formula & space group & theory & remark & conventional cell volume (8 atoms) [Å³] & volume per atom [Å³] \\
\hline
ScMnAsO & P4/nmm, no. 129 & HISS & doubtful & 130.3 & 16.29 \\